First-principles data

We ran r²SCAN on tetragonal RuNi2Ta2 in P4/mbm, tetragonal and found that its reflectance (450 nm) is 55 %, its reflectance (550 nm) is 52 %, its reflectance (633 nm) is 53 % and its reflectance (650 nm) is 52 %. We ran r²SCAN+rVV10 on rhombohedral IrCa2Si in R3m, rhombohedral and found that its reflectance (450 nm) is 45 %, its reflectance (550 nm) is 56 %, its reflectance (633 nm) is 43 % and its reflectance (650 nm) is 45 %. We ran r²SCAN on tetragonal Os4TaTi5 in P4/mmm, tetragonal and found that its reflectance (450 nm) is 60 %, its reflectance (550 nm) is 56 %, its reflectance (633 nm) is 53 % and its reflectance (650 nm) is 52 %. When hexagonal SnPtTb in P-62m, hexagonal is calculated with r²SCAN, the reflectance (450 nm) is 42 %, the reflectance (550 nm) is 50 %, the reflectance (633 nm) is 54 % and the reflectance (650 nm) is 55 %. When Ca4PtAu2 in R-3m is calculated with r²SCAN, the reflectance (450 nm) is 41 %, the reflectance (550 nm) is 58 %, the reflectance (633 nm) is 70 % and the reflectance (650 nm) is 71 %. We ran r²SCAN on tetragonal IrNi2Fe5 in I4/mmm, tetragonal and found that its reflectance (450 nm) is 51 %, its reflectance (550 nm) is 56 %, its reflectance (633 nm) is 57 % and its reflectance (650 nm) is 57 %. We ran r²SCAN+rVV10 on CuIn2AsSe2 in I-4m2 and found that its reflectance (450 nm) is 30 %, its reflectance (550 nm) is 31 %, its reflectance (633 nm) is 29 % and its reflectance (650 nm) is 29 %. We ran r²SCAN+rVV10 on Ag2SnBi in Pbcm and found that its reflectance (450 nm) is 75 %, its reflectance (550 nm) is 77 %, its reflectance (633 nm) is 79 % and its reflectance (650 nm) is 79 %. We ran r²SCAN on hexagonal Al3Zr4C6 in P6_3/mmc, hexagonal and found that its reflectance (450 nm) is 38 %, its reflectance (550 nm) is 41 %, its reflectance (633 nm) is 33 % and its reflectance (650 nm) is 31 %. When Ga in C2/m is calculated with r²SCAN, the reflectance (450 nm) is 87 %, the reflectance (550 nm) is 86 %, the reflectance (633 nm) is 83 % and the reflectance (650 nm) is 83 %. When Y3Ge3Si2 in P-62m is calculated with r²SCAN, the reflectance (450 nm) is 57 %, the reflectance (550 nm) is 54 %, the reflectance (633 nm) is 56 % and the reflectance (650 nm) is 57 %. When tetragonal ZnAgYLa in P4mm, tetragonal is calculated with r²SCAN, the reflectance (450 nm) is 55 %, the reflectance (550 nm) is 52 %, the reflectance (633 nm) is 56 % and the reflectance (650 nm) is 56 %. When trigonal PdMg6Li2 in P-3m1, trigonal is calculated with r²SCAN, the reflectance (450 nm) is 75 %, the reflectance (550 nm) is 77 %, the reflectance (633 nm) is 77 % and the reflectance (650 nm) is 76 %. We ran r²SCAN on tetragonal CuRu2La3 in P4/mmm, tetragonal and found that its reflectance (450 nm) is 54 %, its reflectance (550 nm) is 57 %, its reflectance (633 nm) is 56 % and its reflectance (650 nm) is 56 %. We ran r²SCAN on tetragonal PdIrLi2N in P4/mmm, tetragonal and found that its reflectance (450 nm) is 60 %, its reflectance (550 nm) is 62 %, its reflectance (633 nm) is 54 % and its reflectance (650 nm) is 52 %. When tetragonal Ta2Ge in I4/mcm, tetragonal is calculated with r²SCAN, the reflectance (450 nm) is 51 %, the reflectance (550 nm) is 52 %, the reflectance (633 nm) is 51 % and the reflectance (650 nm) is 50 %. We ran r²SCAN on trigonal Ag4CuPd7 in P-3m1, trigonal and found that its reflectance (450 nm) is 57 %, its reflectance (550 nm) is 59 %, its reflectance (633 nm) is 64 % and its reflectance (650 nm) is 64 %. We ran r²SCAN on hexagonal Ir3Co3Mo2 in P-6m2, hexagonal and found that its reflectance (450 nm) is 68 %, its reflectance (550 nm) is 66 %, its reflectance (633 nm) is 65 % and its reflectance (650 nm) is 64 %. We ran r²SCAN on tetragonal Pd9Hf2Sc in P4/mmm, tetragonal and found that its reflectance (450 nm) is 66 %, its reflectance (550 nm) is 61 %, its reflectance (633 nm) is 58 % and its reflectance (650 nm) is 57 %. We ran r²SCAN on trigonal Al2SrH2 in P-3m1, trigonal and found that its reflectance (450 nm) is 46 %, its reflectance (550 nm) is 42 %, its reflectance (633 nm) is 43 % and its reflectance (650 nm) is 43 %. We ran r²SCAN on TaNb2O6 in P42/mnm and found that its reflectance (450 nm) is 10 %, its reflectance (550 nm) is 29 %, its reflectance (633 nm) is 27 % and its reflectance (650 nm) is 26 %. We ran r²SCAN on cubic RuNiV6 in Pm-3, cubic and found that its reflectance (450 nm) is 62 %, its reflectance (550 nm) is 64 %, its reflectance (633 nm) is 68 % and its reflectance (650 nm) is 68 %. When tetragonal MnAcBaO4 in I4mm, tetragonal is calculated with r²SCAN+U, the reflectance (450 nm) is 11 %, the reflectance (550 nm) is 8 %, the reflectance (633 nm) is 9 % and the reflectance (650 nm) is 10 %. We ran r²SCAN on triclinic AlNb2Ta8 in P-1, triclinic and found that its reflectance (450 nm) is 48 %, its reflectance (550 nm) is 54 %, its reflectance (633 nm) is 61 % and its reflectance (650 nm) is 62 %. When orthorhombic Co2ScCP in Cmcm, orthorhombic is calculated with r²SCAN, the reflectance (450 nm) is 46 %, the reflectance (550 nm) is 51 %, the reflectance (633 nm) is 53 % and the reflectance (650 nm) is 53 %. When Y4IrTe2S in P2/m is calculated with r²SCAN+rVV10, the reflectance (450 nm) is 35 %, the reflectance (550 nm) is 31 %, the reflectance (633 nm) is 26 % and the reflectance (650 nm) is 25 %. We ran r²SCAN on tetragonal Mn3CoN4 in I-42m, tetragonal and found that its reflectance (450 nm) is 52 %, its reflectance (550 nm) is 48 %, its reflectance (633 nm) is 43 % and its reflectance (650 nm) is 43 %. When monoclinic Rh3CaP2 in C2/m, monoclinic is calculated with r²SCAN, the reflectance (450 nm) is 50 %, the reflectance (550 nm) is 52 %, the reflectance (633 nm) is 54 % and the reflectance (650 nm) is 55 %. We ran r²SCAN on Pd6Zn5Sb in Cmmm and found that its reflectance (450 nm) is 46 %, its reflectance (550 nm) is 47 %, its reflectance (633 nm) is 59 % and its reflectance (650 nm) is 62 %. When Sr6In5Sn in Cmmm is calculated with r²SCAN, the reflectance (450 nm) is 59 %, the reflectance (550 nm) is 51 %, the reflectance (633 nm) is 64 % and the reflectance (650 nm) is 65 %. When monoclinic TiGeSi in C2/c, monoclinic is calculated with r²SCAN, the reflectance (450 nm) is 50 %, the reflectance (550 nm) is 50 %, the reflectance (633 nm) is 51 % and the reflectance (650 nm) is 51 %. We ran r²SCAN on orthorhombic In2PtLa in Cmcm, orthorhombic and found that its reflectance (450 nm) is 54 %, its reflectance (550 nm) is 56 %, its reflectance (633 nm) is 56 % and its reflectance (650 nm) is 55 %.